AlSCl (#156) | r2SCAN+D3(BJ) | volume 23.2 A^3/atom
beta-YAl3 (R-3m) | r2SCAN | real part of the dielectric function at 633 nm 2.4 | imaginary part of the dielectric constant at a wavelength of 633 nm 28
Na5Pr4Si4O16F (#82) | r2SCAN shifted to the HSE06 gap | refractive index extrapolated to infinite wavelength 1.71 | electronic dielectric constant 2.93 | refractive index at a wavelength of 589 nm 1.73 | Δn (long-wavelength limit) 0.011 | birefringence (λ = 589 nm) 0.011 | Abbe number 56
Hf5NiSb3 (#193) | r2SCAN | Hf 5d electron count per atom (filled states) 3.3 | occupied Hf 5d band centre relative to E_F -2.33 eV | Ni 3d electron count per atom (filled states) 8.8 | occupied Ni 3d band centre relative to E_F -2.19 eV | Sb 5s electron count per atom (filled states) 1.4 | occupied Sb 5s band centre relative to E_F -10.60 eV
low-temperature GeS2 (#43), substitutional aluminum on the germanium site, Wyckoff position 8a (0, 0, 0) | HSE06 | transition level ε(+1/0) measured from the VBM 0.43 eV | transition level ε(+1/0) measured down from the CBM 3.09 eV | transition level ε(0/-1) measured from the VBM 0.80 eV | transition level ε(0/-1) measured down from the CBM 2.72 eV
Al2SeO6 (#136), temperature: 300, grain: 20 | Boltzmann equation in r2SCAN | directionally averaged lattice thermal conductivity κ_L at 300 K from the r2SCAN phonon BTE 37.83 W m-1 K-1 | lattice thermal conductivity along the least conductive direction at 300 K (BTE, r2SCAN) 35.69 W m-1 K-1 | κ_L,max/κ_L,min at 300 K (r2SCAN, BTE) 1.18 | mean relative phonon linewidth at 300 K (BTE, r2SCAN) 0.62 % | off-diagonal fraction κ_OD/κ_L at 300 K (BTE, r2SCAN) 1.45 % | isotropically averaged lattice contribution to the thermal conductivity for a crystallite size of 20 nm at 300 K (DFT, r2SCAN) 11.3 W m-1 K-1
Sn3SeTe2 (11-20) (#164), t_film = 8.7 Å | MGGAC | conduction band minimum below the vacuum level 3.98 eV
CaAg2F8 (I422) | r2SCAN | α_e 5.53 | Fröhlich polaron coupling constant for holes 5.44 | E_bind of the hole polaron 258 meV | mean polar LO phonon energy 43 meV
Y2CoPdAl4 (Amm2) | r2SCAN | Al 3p electron count per atom (filled states) 2.3 | occupied Al 3p band centre relative to E_F -2.75 eV
KCdPuTe3 (#63) | r2SCAN+rVV10 | μ_0M 0.28 T
LiMgAlH6 (#150) | r2SCAN (remark: signs depend on the cell's orientation) | clamped-ion electro-optic coefficient r41 0.00 pm/V | clamped-ion electro-optic coefficient r11 -0.13 pm/V
CuGaTe2(103) [I-42d]/CuInSe2(103) [I-42d] interface, fit 2 | HSE06 (remark: not checked against measurements) | ΔE_v (CuGaTe2 relative to CuInSe2) 0.47 eV | ΔE_c (CuGaTe2 relative to CuInSe2) 0.94 eV
MgV2Rh3Sb3 (Cc) | r2SCAN | energy offset between the first and second valence bands 0.02 eV
TbCd2 (P6/mmm) | r2SCAN | CIELAB lightness 75 | CIE a* 7 | colour coordinate b* 6 | CIE 1976 a,b chroma 10
CePdGa6 (#123), substitutional germanium on the gallium site (next to 5 Ga), 1 out of 24 | PET-OMat-S (machine-learned potential) | energy of substitution 0.17 eV
NH4AlF4 (#135) | r2SCAN+rVV10 | average vibrational frequency of the nitrogen atoms 633 cm⁻¹ | average vibrational frequency of the hydrogen atoms 1769 cm⁻¹ | average vibrational frequency of the aluminum atoms 468 cm⁻¹ | average vibrational frequency of the fluorine atoms 328 cm⁻¹
Rb3SrMn2F9 (#164) | r2SCAN+U shifted to the HSE06 gap | direct optical absorption onset E_onset at 1 μm⁻¹ 6.77 eV | computed E_onset − E_g 1.62 eV | direct optical absorption onset E_onset at 10 μm⁻¹ 7.78 eV | direct absorption coefficient at 589 nm 0.00 per μm | limiting efficiency of a 0.5-micrometre-thick solar cell based on the direct absorption spectrum 0.0 %
MoRu7 (#187) | PBEsol+DMFT at 600 K with a fixed double counting | magnetic-ion contribution to the states at the poorer edge of the DMFT gap (0 if there is no gap or a wide band sets it) 0.00 %
NbOBr2 (C2), sheet, 2 layers | MACE-MPA-0+D3(BJ) (machine-learned potential) | cleavage energy E_cl 0.28 J/m^2
Cu8SiS6 (#31) | r2SCAN shifted to the HSE06 gap | refractive index extrapolated to infinite wavelength 2.88 | electronic dielectric constant 8.32 | refractive index at a wavelength of 589 nm 3.24 | Δn (long-wavelength limit) 0.065 | birefringence (λ = 589 nm) 0.055 | direct optical absorption onset E_onset at 1 μm⁻¹ 2.09 eV
SrPt2B2C (I4/mmm) | r2SCAN | CIELAB lightness 75 | CIE a* 1 | colour coordinate b* 5 | CIE 1976 a,b chroma 5
C26H28O2S4 (P-1) | r2SCAN+rVV10 shifted to the HSE06 gap | refractive index at 589 nm in a direction 21° from the b axis 0.97 | RI at 589 nm (26° from the c axis) 1.61 | real part of the refractive index at 589 nm with the electric field 39° off the a axis 2.24
Rh2MnSb (I4/mmm) | PBEsol | electron-phonon coupling strength in the minority spin channel 0.46 | minority-spin transport electron-phonon coupling constant 0.56
GdAgTl (P-6m2) | r2SCAN | electronic DOS at the Fermi energy 0.54 per eV per atom
Cs2Sn2Te2Se (C2/m) | r2SCAN+rVV10 shifted to the HSE06 gap | real part of the refractive index at 589 nm with the electric field 16° off the a axis 2.02 | RI at 589 nm (49° from the c axis) 3.60 | index of refraction along b at a wavelength of 589 nm 4.14
BeCdAs4 (F222) | r2SCANh | heat of formation -0.09 eV/atom
Sr2Cu2Ga (#15) | r2SCAN | real part of the dielectric function at 633 nm -7.3 | imaginary part of the dielectric constant at a wavelength of 633 nm 14
CuMg30AlO32 (#123) | r2SCAN | max. principal κ_L (300 K, BTE, r2SCAN) 20.41 W m-1 K-1
BaFe2OS2 (#59) | r2SCAN and HSE06 | electronic dielectric constant 6.22 | lattice contribution to the static dielectric constant 6.95 | refractive index n 2.49 | optical anisotropy Δn 0.639 | normal-incidence reflectivity from ε_∞ 0.183 | electronic polarisability 18.5 Å³ per formula unit
Y3Ni2Si2 (#71) | r2SCAN | volume-normalized absorption cross section of a small nanosphere in water (400–700 nm) 24 μm²/μm³ | volume-normalized absorption cross section of a small nanosphere in water (700–1350 nm) 5.6 μm²/μm³
Sc3AuIn2 (#123) | r2SCAN | magnetic moment per atom 0.00 μB/atom
ordered Ge0.2Si0.8C (#156), in the SnSi4C5 lattice | HSE06 | computed band gap E_g 2.57 eV